DFT results

Within r²SCAN, Sr3Ni2In3 [#63] is found to have a resistivity times mean free path along worst axis of 94.8 ×10⁻¹⁶ Ω m². Within r²SCAN, MnRhAs2 [#31] is found to have a resistivity times mean free path along worst axis of 22.9 ×10⁻¹⁶ Ω m² and a spin polarisation of current of 18 %.